Calculated properties

[r2SCAN] calcite-type GaBO₃: r2SCAN-calculated ε_inf = 3.45
[r2SCAN] BaCa7N4Br4 (R3m): r2SCAN-calculated ε_inf = 4.62
[r2SCAN] LiVWO₆ (Cm): r2SCAN-calculated ε_inf = 4.15
[r2SCAN] Rh₆VO₄(PO₄)₅ (Amm2): r2SCAN-calculated ε_inf = 5.27
[r2SCAN] Ba(BrO3)2·H2O (Cc): r2SCAN-calculated ε_inf = 2.92
[r2SCAN] lithiowodginite (LiTa₃O₈): r2SCAN-calculated ε_inf = 4.72
[r2SCAN] Na₂W₂O₇ (Cmc2₁): r2SCAN-calculated ε_inf = 4.31
[r2SCAN] ZrSn₂Se₄ (Pbam): r2SCAN-calculated ε_inf = 9.94
[r2SCAN] LaBN₂ (P1̄): r2SCAN-calculated ε_inf = 6.25
[r2SCAN] Ca2VO4Cl (Pbcm): r2SCAN-calculated ε_inf = 3.34
[r2SCAN] LiGaSiSe4 (I-4): r2SCAN-calculated ε_inf = 5.83
[r2SCAN] Sr₆ScAl(BO₃)₆ (R3̄): r2SCAN-calculated ε_inf = 3.07
[r2SCAN] Ca₅TeS₄ (R3̄m): r2SCAN-calculated ε_inf = 4.97
[r2SCAN] Ge₃Si (I4̄2d): r2SCAN-calculated ε_inf = 14.63